First-principles data

MoNbCo4 (F-43m) by MACE-MPA-0 (machine-learned potential) → volume of the unit cell 297.6 Å³, number of formula units Z 4, volume per atom 12.40 Å³
BiBaO2I (Cmcm) by r²SCAN+D3(BJ) → unit cell volume (20 atoms) 499.5 Å³